DFT results

With rVV10, we obtain for AsSb3Se3Te3 (Pm) a frequency of the lowest Γ-point optical mode (negative values denote imaginary frequencies) of 37.15 cm⁻¹.
Calculations on NbIrTiAl (F-43m) with r²SCAN (remark: not the ground state) yield a frequency of the lowest Γ-point optical mode (negative values denote imaginary frequencies) of 166.5 cm⁻¹.
Calculations on Ba$_{3}$Sb$_{2}$O$_{8}$ (R$\bar{3}$m) (biaxially strained by -1.2% in the (0001) plane) with GGA-PBEsol yield a frequency of the lowest Γ-point optical mode (negative values denote imaginary frequencies) of -59.70 cm⁻¹.
With GGA-PBEsol, we obtain for TlInCl3 (R3) (-0.75% biaxial strain in the (0001) plane) a frequency of the lowest Γ-point optical mode (negative values denote imaginary frequencies) of 32.79 cm⁻¹, a one-third of the trace of the high-frequency dielectric tensor of 4.316 and a mean long-wavelength refractive index of 2.078.
Calculations on ZnAl$_{2}$SnN$_{4}$ (I$\bar{4}$2m) with HSE yield a frequency of the lowest Γ-point optical mode (negative values denote imaginary frequencies) of 174.1 cm⁻¹.
With PET-OMat-S (machine-learned potential), we obtain for LaFe$_{2}$In$_{2}$B (P4/mmm) a frequency of the lowest Γ-point optical mode (negative values denote imaginary frequencies) of 93.46 cm⁻¹.
With r2SCAN+D3(BJ)-ATM, we obtain for Rb$_{3}$NaAuICl$_{2}$ (Pm) a frequency of the lowest Γ-point optical mode (negative values denote imaginary frequencies) of 28.33 cm⁻¹, a one-third of the trace of the high-frequency dielectric tensor of 2.859 and a mean long-wavelength refractive index of 1.691.
Calculations on Al2Si2O7 (C2/m) with SevenNet-l3i5 (machine-learned potential) yield a frequency of the lowest Γ-point optical mode (negative values denote imaginary frequencies) of 68.21 cm⁻¹.
Calculations on CaWO$_{4}$ (I4$_{1}$/a) with r²SCAN yield a frequency of the lowest Γ-point optical mode (negative values denote imaginary frequencies) of 84.80 cm⁻¹.
With r²SCAN, we obtain for SrPdH$_{6}$ (R$\bar{3}$m) (-2.25% axial strain along [0001] at fixed cross-section) a frequency of the lowest Γ-point optical mode (negative values denote imaginary frequencies) of 92.69 cm⁻¹, a one-third of the trace of the high-frequency dielectric tensor of 4.976, a mean long-wavelength refractive index of 2.231 and a birefringence Δn (n$_{e}$ − n$_{o}$) of 0.057.
With GGA-PBEsol, we obtain for TaTiMoRh (P4mm) a frequency of the lowest Γ-point optical mode (negative values denote imaginary frequencies) of 102.6 cm⁻¹, a phonon resistivity ρ$_{ph}$ perpendicular to c at T = 300 K of 16.76 μΩ cm, a phonon resistivity ρ$_{ph}$ parallel to c at T = 300 K of 31.88 μΩ cm, an electron-phonon coupling strength λ of 0.226 and an electron mean free path at 300 K of 12.13 nm.
Calculations on Hf$_{3}$Zr$_{2}$S$_{6}$Se$_{4}$ (P3m1) (at a pressure of 2 GPa) with PET-OMat-S+D3(BJ) (machine-learned potential) yield a frequency of the lowest Γ-point optical mode (negative values denote imaginary frequencies) of 19.20 cm⁻¹.